1. Sn(SO₄)F₂ (space group P4/n, no. 85): hybrid DFT (HSE06) calculated band gap 6.54 eV
2. HfSn2S4 (space group Pnma): TASK calculated band gap 0.66 eV